Computed values

crystal  symmetry  theory  remark  result
monoclinic BiAs3O6  Pc  HSE  -  unit cell volume (Z = 2) 349.6 Å³; volume per atom 17.48 Å³
tetragonal Hf3TiC2N2  P4mm  SCAN  -  volume of the conventional unit cell (8 atoms) 91.36 Å³
NaBe4P3  Amm2  r²SCAN+rVV10  -  volume of the unit cell 237.8 Å³; number of atoms in the cell 16
rhombohedral MgSO4  R-3  r²SCAN+rVV10  -  unit cell volume (hexagonal axes, Z = 6) 409.3 Å³; volume per atom 11.37 Å³
hexagonal Nb2Cr3Ir  P6_3/mmc  r²SCAN  -  unit-cell volume 175.7 Å³; number of atoms in the cell 12
LiCo15(TeO3)8F16  P1  r²SCAN+U  -  conventional cell volume 799.4 Å³; number of atoms in the cell 64; volume per atom 12.49 Å³
monoclinic SrH4O2Br2  C2/m  MACE-MPA-0 (machine-learned potential)  doubtful: it relaxed to a cell whose proportions differ from the given one's by over 8%  unit cell volume (Z = 2) 379.8 Å³
tetragonal Zn2Si3P4  I4_1/amd  r²SCAN  -  unit cell volume (Z = 4) 686.9 Å³
tetragonal TaCuZn2  P4/mmm  GGA-PBEsol  -  unit cell volume (Z = 1) 55.76 Å³
cubic TaIrSi  F-43m  r²SCAN+rVV10  -  volume of the conventional unit cell 205.9 Å³; number of atoms in the cell 12; volume per atom 17.16 Å³
monoclinic Au2Al2Se3Te  C2  GGA-PBEsol  -  unit cell volume 396.9 Å³; number of formula units Z 2
orthorhombic CdSO4  Cmcm  HSE  -  volume of the unit cell 322.8 Å³; number of atoms in the cell 24
CuBe2AlSe4  P2221  HSE  -  volume of the unit cell 310.2 Å³; number of formula units Z 2
hexagonal NaSe  P6_3/mmc  SevenNet-0 (machine-learned potential)  -  cell volume V (8 atoms) 208.5 Å³
tetragonal CrIr  P4/mmm  GAM  doubtful: a missing or small moment may come from starting with too little spin, or none  volume of the unit cell 25.92 Å³; number of formula units Z 1; volume per atom 12.96 Å³
tetragonal ordered Sr0.8Ba0.2O  I4/mmm  GGA-PBEsol  -  unit cell volume (20 atoms) 353.2 Å³
tetragonal La4Mg  I4/m  r²SCAN  -  unit cell volume 341.6 Å³; number of formula units Z 2
Sr2PdSn3  Cm  GGA-PBEsol  -  unit-cell volume (12 atoms) 321.3 Å³
rhombohedral Ti4NbMo3C4  R3m  BEEF-vdW  -  unit-cell volume (hexagonal axes) 467.8 Å³; number of atoms in the cell 36
hexagonal ZrBeSi  P6_3/mmc  r²SCAN+rVV10  -  unit-cell volume 86.70 Å³; number of atoms in the cell 6
rhombohedral As2SeTe2  R3m  PBE+D4  -  volume of the unit cell (hexagonal axes) 382.5 Å³; number of formula units Z 3
cubic ordered Ta0.5Nb0.5Cr2  F-43m  SevenNet-l3i5 (machine-learned potential)  -  volume of the conventional unit cell 335.6 Å³; number of atoms in the cell 24
cubic CdMgAuSn  F-43m  SCAN  -  cell volume (16 atoms) 327.1 Å³
tetragonal ZrAgGe2  P4/nmm  HSE  -  cell volume 143.7 Å³; number of formula units Z 2
monoclinic PtAgF6  C2/m  GGA-PBEsol  -  volume of the unit cell (Z = 2) 240.0 Å³; volume per atom 15.00 Å³
orthorhombic Ti3InO  Cmcm  MACE-MPA-0 (machine-learned potential)  -  unit-cell volume 296.5 Å³; number of atoms in the cell 20
tetragonal Cs3Cd2Cl2F5  I4/mmm  GGA-PBEsol  -  unit-cell volume (Z = 2) 533.5 Å³
ScGaO3  C2/m  r²SCAN  -  volume of the conventional unit cell 243.7 Å³; number of atoms in the cell 20
trigonal LaAgZnAs2  P3m1  PET-MAD-S 1.6 (machine-learned potential)  -  volume of the unit cell (Z = 1) 113.7 Å³; volume per atom 22.74 Å³
cubic HfRhPdSn  F-43m  GGA-PBEsol  -  unit-cell volume (16 atoms) 271.3 Å³; volume per atom 16.96 Å³
cubic MgTe  F-43m  GGA-PBEsol  doubtful  conventional cell volume (Z = 4) 266.6 Å³
monoclinic CdInGaSe2Te2  C2  MACE-MPA-0 (machine-learned potential)  -  volume of the unit cell 455.0 Å³; number of formula units Z 2